Simulation summary

At the HSE06 hybrid DFT level, BaY2CuO5 in Pnma shows a calculated VBM–CBM gap of 3.78 eV.
According to r2SCAN meta-GGA, ordered Mg₀.₆Zn₀.₄Te in Cm, #8 (on the lattice of Cd3Zn2Te5) has a calculated VBM–CBM gap of 2.41 eV.
According to HSE06+D3(BJ), ordered Zr₀.₅Ti₀.₅S₂ in C2/m, #12 has a calculated VBM–CBM gap of 1.08 eV.
According to r2SCAN0, Zn₄S₂SeTe in R3m, #160 has a calculated VBM–CBM gap of 2.25 eV.
According to r2SCAN+D3(BJ)-ATM, Cu2AlInW4O16 in C2 has a calculated VBM–CBM gap of 0.93 eV.
According to HSE06 with spin-orbit coupling, KBiCu₂S₃ in P1̄, #2 has a calculated VBM–CBM gap of 1.22 eV.
At the HSE06 hybrid DFT level, Sr₅Cu₂N₄ in P4/ncc, #130 shows a calculated VBM–CBM gap of 0.77 eV.
According to BEEF-vdW, Ga₃Al₅N₇As in R3m, #160 has a calculated VBM–CBM gap of 0.00 eV.